Simulation summary

Crystal; Symmetry; Case; Theory; Remark; Result
AuNCO; Cmcm; -; rVV10; -; formation energy per atom 0.30 eV atom⁻¹
Y₈RuAg₂; C2/m; -; r2SCAN; -; "Y 4d orbital occupancy per atom 2.1; centroid of the occupied Y 4d PDOS (EF = 0) -1.26 eV; Ru 4d orbital occupancy per atom 7.5; centroid of the occupied Ru 4d PDOS (EF = 0) -1.93 eV; Ag 4d orbital occupancy per atom 9.7; centroid of the occupied Ag 4d PDOS (EF = 0) -5.18 eV"
Tb2SnS5; Pbam; -; r2SCAN; 4f levels left out; "pressure derivative of the band gap 8.5 meV/GPa; calculated hydrostatic deformation potential of the gap (dE_g/dlnV) -0.72 eV; calculated logarithmic volume derivative of the minimum direct bandgap -1.03 eV; K 84.4 GPa"
In₆PSb₅; C222; -; optPBE-vdW; -; average volume per atom 35.1 Å3/atom
PbB₄O₇; Pmn2₁; conduction electrons; r2SCAN+SOC; -; "Seebeck coefficient at room temperature and a carrier concentration of 1e+18 cm⁻³ -478 μV/K; Seebeck coefficient at room temperature and a carrier concentration of 1e+19 cm⁻³ -283 μV/K; Seebeck coefficient at room temperature and a carrier concentration of 1e+20 cm⁻³ -116 μV/K"
Ag₃FeF₈; P1; (110)-oriented surface, Ag termination above F, from the bulk band edges; r2SCAN; -; surface IP 6.98 eV
(NH₄)₃Fe(PO₃F)₂F₂; P2₁/m; -; r2SCAN+U+rVV10 shifted to the HSE06 gap; -; "static refractive index n(0) 1.56; optical dielectric constant 2.44; refractive index at 589 nm 1.58; zero-frequency electronic birefringence Δn(0) 0.031; birefringence at 589 nm 0.037; Abbe no. 44"
KHAs₂O₆; P2₁/c; -; r2SCAN shifted to the HSE06 gap; -; "photon energy at which the direct absorption coefficient reaches 1 μm⁻¹ 5.61 eV; calculated onset–gap separation (E_onset − E_gap) 0.48 eV; photon energy at which the direct absorption coefficient reaches 10 μm⁻¹ 6.34 eV; linear absorption coefficient (direct transitions, 589 nm) 0.00 per μm; η_max of an ideal 0.5 μm thick solar cell (direct transitions only) 0.0 %"
BaSr2RhO5; Immm; -; r2SCAN; -; "√⟨u_a²⟩ of Ba at 298 K 0.102 Å; r.m.s. amplitude of vibration of barium parallel to the b axis at 298 K 0.090 Å; rms thermal displacement of Ba atoms parallel to c at 298 K 0.086 Å; √⟨u_a²⟩ of Sr at 298 K 0.075 Å; r.m.s. amplitude of vibration of strontium parallel to the b axis at 298 K 0.073 Å; rms thermal displacement of Sr atoms parallel to c at 298 K 0.067 Å"
KLiSrBr₄; P2₁/m; -; r2SCAN+rVV10; -; "avg. Bader charge (K) 0.86 e; avg. Bader charge (Li) 0.88 e; avg. Bader charge (Sr) 1.60 e; avg. Bader charge (Br) -0.84 e"
zinc-blende GaP; -; at 300 K; r2SCAN; -; "median free path of the heat carriers 730 nm; median vg of heat-carrying phonons 3.2 km/s; thermal-conductivity-weighted median phonon lifetime 190 ps"
Ag₄Sb; I4/m; -; r2SCAN; -; "elastic stiffness constant C11 112 GPa; elastic stiffness constant C12 73.4 GPa; elastic stiffness constant C13 76.6 GPa; elastic stiffness constant C33 109 GPa; elastic stiffness constant C44 25.2 GPa; elastic stiffness constant C66 13.5 GPa"
Ti2MnIr2ZnAl2; P-4m2; -; r2SCAN; -; "dNN(Ti–Ir) 2.58 Å; dNN(Ti–Mn) 2.58 Å; dNN(Ir–Al) 2.59 Å; dNN(Mn–Al) 2.59 Å; dNN(Zn–Al) 2.65 Å"
TiTaO4; P21212; -; PBEsol+DMFT; -; "maximum long-time d-shell magnetic moment in the paramagnetic phase 0.817 μ_B; largest instantaneous d-shell moment m_inst 1.339 μ_B"
BaLaMnSe₄; Cmcm; -; r2SCAN+rVV10; -; "avg. Bader charge (Ba) 1.44 e; avg. Bader charge (La) 1.90 e; avg. Bader charge (Mn) 1.18 e; avg. Bader charge (Se) -1.13 e"
MgCdS2; R-3m; -; PBEsol; -; minimum optical phonon frequency ω_min at the Γ point (imaginary modes negative) 65.72 cm^-1